First-principles data

DFT (r2SCAN) run on Zn3(OH)2F4 [Pnnm] finished: F 2p PDOS per atom integrated over occupied states = 5.8, VBM-referenced center of mass of the occupied F 2p partial DOS = -3.36 eV
DFT (r2SCAN) run on CrNi2Pd6 [Fmmm] finished: Cr 3d PDOS per atom integrated over occupied states = 4.8, barycentre of the filled part of the Cr 3d band referenced to the Fermi energy = -2.19 eV, Ni 3d PDOS per atom integrated over occupied states = 8.7, barycentre of the filled part of the Ni 3d band referenced to the Fermi energy = -2.06 eV, Pd 4d PDOS per atom integrated over occupied states = 9.3, barycentre of the filled part of the Pd 4d band referenced to the Fermi energy = -2.98 eV